formula & symmetry & expt. & method & result \\
\hline
α-boron & R-3m, rhombohedral & B (β-rhombohedral, R-3m): band gap 1.5 eV (approximate) & PBE+D3 & calculated electronic band gap 1.41 eV \\
KFeSeS & C2, monoclinic & - & HSE06 & calculated minimum direct energy gap 2.40 eV \\